{"formula": "Mg2ZnS3", "sg": "Cc, no. 9", "xc": "r2SCAN meta-GGA", "K/G": 2.66, "vl [km/s]": 6.04, "vt [km/s]": 3.02, "vm [km/s]": 3.39, "Debye temperature [K]": 362, "κ_min [W/mK]": 0.87}
{"formula": "Rb2Cd(SeO3)2", "sg": "R-3m, no. 166", "case": "interstitial O", "xc": "r2SCAN with HSE06 band edges", "remark": "further charges may be stable", "acceptor ionization energy (-1/0) [eV]": 3.94, "(-1/0) CTL below the CBM [eV]": 1.50, "(-2/-1) CTL above the VBM [eV]": 4.12, "(-2/-1) CTL below the CBM [eV]": 1.33}
{"formula": "Ag2GaAl6", "sg": "Immm, no. 71", "xc": "r2SCAN meta-GGA", "ΔEf [eV/atom]": 0.07}
{"formula": "Pb4HgTeSe4", "sg": "I4/m", "xc": "r2SCAN meta-GGA", "remark": "without LO-TO splitting", "top zone-centre optical mode [1/cm]": 127}
{"formula": "TaOI2", "sg": "C2/m", "case": "Ta vacancy", "xc": "HSE06 hybrid DFT", "acceptor ionization energy (-1/0) [eV]": 0.76, "(-1/0) CTL below the CBM [eV]": 0.92, "(-2/-1) CTL above the VBM [eV]": 1.21, "(-2/-1) CTL below the CBM [eV]": 0.47, "(-3/-2) CTL above the VBM [eV]": 1.24, "(-3/-2) CTL below the CBM [eV]": 0.44}
{"formula": "Ta4Pd", "sg": "Fmmm, no. 69", "case": "at the lattice parameters of Ta4Ni", "xc": "r2SCAN meta-GGA", "DOS within ~0.2 eV of EF [states/eV per atom]": 0.965}
{"formula": "hexagonal ErInO3", "xc": "r2SCAN meta-GGA", "cell volume per atom [A^3/atom]": 13.7}
{"formula": "KCaLaH6", "sg": "P-6, no. 174", "xc": "r2SCAN meta-GGA", "electron effective mass [m_0]": 1.40}
{"formula": "La2Ag2In", "sg": "Cmmm, no. 65", "xc": "r2SCAN meta-GGA", "ΔEf [eV/atom]": -0.45}
{"formula": "amorphous Y55Hf20Zr20Si5 oxide", "xc": "r2SCAN+rVV10", "remark": "a learned potential made the glass", "specific heat capacity in the harmonic approximation at 500 K [J/(g K)]": 0.466, "specific heat capacity in the harmonic approximation at 600 K [J/(g K)]": 0.480}
{"formula": "ZnNiAlO4", "sg": "C2/c", "case": "at 600 K", "xc": "r2SCAN+U", "cutoff frequency for 50% of the phonon heat transport in 100 nm grains [1/cm]": 111, "cutoff frequency for 90% of the phonon heat transport in 100 nm grains [1/cm]": 312}
{"formula": "RuCoNiAl3", "sg": "P4mm, no. 99", "case": "-1% (110) biaxial strain", "xc": "HSE06 hybrid DFT", "minimum optical phonon frequency ω_min at the Γ point (imaginary modes negative) [1/cm]": 137.8}
{"formula": "TlCuHfSe3", "sg": "Cmcm, no. 63", "case": "electron carriers", "xc": "r2SCAN with spin–orbit coupling", "remark": "The undoped crystal's own electrons and holes change the coefficient by 10 μV/K or more up to 10¹⁸ per cm³ at 600 K and up to 10¹⁹ at 900 K, and the second set's often at heavier doping and lower temperature too. Those values hang on the gap, and on giving electrons and holes the same relaxation time. r2SCAN usually makes a gap too narrow. HSE06 gives these bands a gap of 1.19 eV", "thermoelectric power (TEP) at 900 K with doping of 1e+18 per cubic centimetre [μV/K]": -101, "thermoelectric power (TEP) at 900 K with doping of 1e+19 per cubic centimetre [μV/K]": -435, "thermoelectric power (TEP) at 900 K with doping of 1e+20 per cubic centimetre [μV/K]": -333, "thermoelectric power (TEP) at 900 K with doping of 1e+21 per cubic centimetre [μV/K]": -139}
{"formula": "Rb2KHg2Cl7", "sg": "I4/mmm, no. 139", "xc": "r2SCAN+rVV10 shifted to the HSE06 gap", "ordinary refractive index at 589 nm": 1.91, "refractive index nc at 589 nm": 1.90}
{"formula": "cubic Li3Bi", "sg": "Fm-3m", "xc": "r2SCAN meta-GGA", "shear modulus [GPa]": 23.7, "Young's modulus of elasticity [GPa]": 56.1}
{"formula": "ScSe2", "sg": "C2/m, no. 12", "xc": "HSE06 with spin–orbit coupling", "intrinsic Seebeck coefficient along the direction of highest electrical conductivity at 600 K [μV/K]": 387, "intrinsic Seebeck coefficient along the direction of highest electrical conductivity at 900 K [μV/K]": -190, "Seebeck coefficient S of the undoped material at 600 K along the axis of second-highest conductivity [μV/K]": -221, "Seebeck coefficient S of the undoped material at 900 K along the axis of second-highest conductivity [μV/K]": 276, "undoped Seebeck coefficient along the third-best conducting direction at 600 K [μV/K]": -428, "undoped Seebeck coefficient along the third-best conducting direction at 900 K [μV/K]": -313}
{"formula": "HgCrSbCl6", "sg": "P312, no. 149", "xc": "r2SCAN+U+rVV10", "EFG tensor eigenvalue Vzz for Cr [×10²¹ V/m²]": 0.006, "magnitude of e²qQ/h at the Cr site [MHz]": 0.020, "max. NQR freq. (Cr) [MHz]": 0.010, "EFG tensor eigenvalue Vzz for Sb [×10²¹ V/m²]": 2.46, "antimony electric field gradient (EFG) asymmetry parameter": 0.06}
{"formula": "Pd5CuIn2", "sg": "Pbam, no. 55", "xc": "r2SCAN meta-GGA", "unscreened Drude ħω_p [eV]": 4.55, "minimum Drude plasma frequency over polarization directions [eV]": 4.22, "plasmonic figure of merit −ε′/ε″ at 633 nm": 0.58, "percentage of solar radiation absorbed by an opaque slab [%]": 35, "visible light transmittance of a 10 nm film [%]": 25, "width of the hyperbolic region [eV]": 0.00}
{"formula": "ScSeS", "sg": "P-1, no. 2", "case": "at a temperature of 300 K", "xc": "r2SCAN meta-GGA", "κph [W/mK]": 2.7, "isotopically pure κph [W/mK]": 2.8, "κph with boundary scattering for 100 nm grains [W/mK]": 2.1, "lattice component of thermal diffusivity [mm²/s]": 1.5, "isochoric heat capacity per unit volume [MJ/(m³ K)]": 1.78, "heat-capacity-weighted mean anharmonic linewidth relative to frequency (%)": 2.7}
{"formula": "LiBiAs2O7", "sg": "C2, no. 5", "xc": "r2SCAN meta-GGA", "energy above the hull (EAH) [meV/atom]": 44, "E_coh [eV/atom]": 4.20, "ρ [g cm⁻³]": 5.40, "energy of formation including the spin-orbit interaction [eV/atom]": -1.466}
{"formula": "Cu2AlBSe4", "sg": "I-4, no. 82", "xc": "AMSET without the carriers' screening of phonons (r2SCAN's bands fitted to HSE06's, with spin-orbit coupling)", "hole mobility at 600 K (AMSET) [cm²/(V s)]": 34, "maximum p-type power factor at 600 K from AMSET [μW/(cm K²)]": 18.0, "AMSET thermopower at 600 K for 10¹⁹ cm⁻³ hole doping [μV/K]": 415, "peak p-type ZT at 600 K with an assumed lattice thermal conductivity": 0.65, "hole drift mobility along the second-best axis at T = 600 K from AMSET [cm²/(V s)]": 31, "Fröhlich scattering rate for holes in the pristine material at 600 K [per ps]": 63.8}
{"formula": "AlTaW4", "sg": "Cmmm, no. 65", "xc": "LDA (VWN)", "theoretical E_gap [eV]": 0.00}
{"formula": "Y4Ti3O12", "sg": "P-1, no. 2", "xc": "r2SCAN meta-GGA", "frequency of the most intense IR-active phonon [1/cm]": 542, "infrared intensity IIR of the strongest IR-active phonon [km/mol]": 1449, "total IR intensity [km/mol]": 21680, "highest longitudinal-optic (LO) polar mode frequency [1/cm]": 836}
{"formula": "TcRu2RhB4", "sg": "P-6m2, no. 187", "xc": "DFT (PBEsol)", "ΔEf [eV/atom]": -0.33}